Crystal	Space group	System	Functional	Remark	Result
GeSi2	I41/amd	(001) plane strained biaxially by +1.6%	LDA	-	E_strained − E_unstrained 5.096 meV per atom; mean in-plane normal stress in the tension-positive convention 2.457 GPa
AlVO4	F-43m	-2% biaxial strain in the (001) plane	CHGNet 0.3.0 (machine-learned potential)	-	E_strained − E_unstrained 2.481 meV per atom; mean in-plane normal stress in the tension-positive convention -0.947 GPa
Mg3BN3	P63/mmc	+1.5% biaxial strain in the (0001) plane	r2SCAN	-	E_strained − E_unstrained 3.753 meV per atom; mean in-plane normal stress in the tension-positive convention 3.146 GPa
CdZn3Hg2S5Se	Cm	(001) plane strained biaxially by +1.2%	LDA	-	E_strained − E_unstrained 2.330 meV per atom; mean in-plane normal stress in the tension-positive convention 1.421 GPa
zinc-blende CdSe	-	(110) plane strained biaxially by -3%	LDA	-	E_strained − E_unstrained 12.40 meV per atom; mean in-plane normal stress in the tension-positive convention -2.368 GPa
BaHfP2O8	P-3m1	(0001) plane strained biaxially by -0.75%	PBEsol	-	E_strained − E_unstrained 1.184 meV per atom; mean in-plane normal stress in the tension-positive convention -1.711 GPa
AlB4N5	Imm2	(001) plane strained biaxially by -1%	GFN1-xTB (tight binding)	-	E_strained − E_unstrained 2.579 meV per atom; mean in-plane normal stress in the tension-positive convention -6.086 GPa
Mg5S4Te	I-4m2	+0.75% biaxial strain in the (001) plane	PBEsol	-	E_strained − E_unstrained 0.320 meV per atom; mean in-plane normal stress in the tension-positive convention 0.277 GPa
LaY2ScP4	Imma	ε_biax = -2.25% in the (001) plane, all other strains zero	PET-OMAD-S (machine-learned potential)	-	E_strained − E_unstrained 14.61 meV per atom; mean in-plane normal stress in the tension-positive convention -5.018 GPa
AgVF6	C2/m	-1% uniaxial deformation along [010]	PBEsol	-	E_strained − E_unstrained 0.054 meV per atom; axial stress under uniaxial loading (tensile positive) -0.088 GPa
BaPbBO3Br	P3	ε_biax = +2.4% in the (0001) plane, all other strains zero	PBEsol	-	E_strained − E_unstrained 7.125 meV per atom; mean in-plane normal stress in the tension-positive convention 2.041 GPa
FeSbO4	I41md	+1.2% biaxial strain in the (001) plane	PBEsol	-	E_strained − E_unstrained 2.769 meV per atom; mean in-plane normal stress in the tension-positive convention 3.296 GPa
SrAg4Sb2	R-3m	+3% [11-20] uniaxial strain, lateral dimensions fixed	PET-OMat-S (machine-learned potential)	-	E_strained − E_unstrained 5.995 meV per atom; axial stress under uniaxial loading (tensile positive) 2.595 GPa
Ag2ZnSnTe4	I-4	(001) plane strained biaxially by +1.5%	LDA	-	E_strained − E_unstrained 2.141 meV per atom; mean in-plane normal stress in the tension-positive convention 0.730 GPa
trigonal Se	P3121	(11-20) plane strained biaxially by -0.8%	r2SCAN+D3(BJ)	-	E_strained − E_unstrained 0.649 meV per atom; mean in-plane normal stress in the tension-positive convention -0.466 GPa
BaB2O4	R3c	+1% uniaxial strain along [0001]	PET-OMat-S (machine-learned potential)	-	E_strained − E_unstrained 0.185 meV per atom; axial stress under uniaxial loading (tensile positive) 0.388 GPa
Ba2SnTe3	C2/c	ε_biax = +1.5% in the (001) plane, all other strains zero	MACE-MPA-0 (machine-learned potential)	-	E_strained − E_unstrained 3.657 meV per atom; mean in-plane normal stress in the tension-positive convention 0.915 GPa
MgCd4Se5	R3m	ε_biax = +2.4% in the (0001) plane, all other strains zero	LDA	-	E_strained − E_unstrained 11.65 meV per atom; mean in-plane normal stress in the tension-positive convention 2.716 GPa
Pd2Cl5F3	Cm	(001) plane strained biaxially by -3.6%	r2SCAN	-	E_strained − E_unstrained 12.44 meV per atom; mean in-plane normal stress in the tension-positive convention -2.985 GPa
BeZnSeTe	Pmm2	ε_biax = -3% in the (010) plane, all other strains zero	r2SCAN	-	E_strained − E_unstrained 20.36 meV per atom; mean in-plane normal stress in the tension-positive convention -5.111 GPa
Au5Sn	R32	-0.75% uniaxial deformation along [0001]	PBEsol	doubtful: the k-mesh, or the interpolation on it, may be too coarse	E_strained − E_unstrained 0.410 meV per atom; axial stress under uniaxial loading (tensile positive) -0.856 GPa
skutterudite IrSb3	-	(111) plane strained biaxially by -1.6%	r2SCAN	-	E_strained − E_unstrained 8.716 meV per atom; mean in-plane normal stress in the tension-positive convention -3.519 GPa
Y6C3Se2S	C2/m	(001) plane strained biaxially by +0.5%	r2SCAN	-	E_strained − E_unstrained 0.707 meV per atom; mean in-plane normal stress in the tension-positive convention 1.142 GPa
Hg2Cd2Se3Te	Pm	+0.75% biaxial strain in the (100) plane	r2SCAN	-	E_strained − E_unstrained 0.825 meV per atom; mean in-plane normal stress in the tension-positive convention 0.572 GPa
Sr2TeI2	P-3m1	(0001) plane strained biaxially by -1%	vdW-DF-cx	-	E_strained − E_unstrained 0.900 meV per atom; mean in-plane normal stress in the tension-positive convention -0.371 GPa
antiperovskite Sr3NSb	Pm-3m	(001) plane strained biaxially by -1%	r2SCAN	-	E_strained − E_unstrained 2.310 meV per atom; mean in-plane normal stress in the tension-positive convention -1.288 GPa
pyrite-type MgO2	-	-1.5% uniaxial deformation along [001]	PBEsol	-	E_strained − E_unstrained 1.499 meV per atom; axial stress under uniaxial loading (tensile positive) -3.415 GPa
Pb3SnS4	C2/c	-1.5% uniaxial strain along [001], other dimensions held	PET-OMat-S (machine-learned potential)	-	E_strained − E_unstrained 1.703 meV per atom; axial stress under uniaxial loading (tensile positive) -1.385 GPa
HfSiO4	I41/amd	+1.5% biaxial strain in the (001) plane	OFR2	-	E_strained − E_unstrained 5.758 meV per atom; mean in-plane normal stress in the tension-positive convention 5.842 GPa
Cs2KRbMg2Cd2Sb4	Fmm2	+1.2% uniaxial deformation along [100]	PBEsol	-	E_strained − E_unstrained 0.661 meV per atom; axial stress under uniaxial loading (tensile positive) 0.514 GPa